hexagonal CoNiPt2 (No. 187)
functional: AM05
remark: another spin order may be lower
net magnetic moment: 3.30 μB per formula unit

monoclinic CoCu3Ni (No. 8)
functional: r2SCAN meta-GGA
remark: another spin order may be lower
net magnetic moment: 2.42 μB per formula unit

tetragonal As2MnO9Zn2 (No. 108)
functional: PBE+U
remark: another spin order may be lower
net magnetic moment: 3.00 μB per formula unit

hexagonal CeFe2In3 (No. 191)
functional: DFT (PBEsol)
remark: doubtful
net magnetic moment: 0.00 μB per formula unit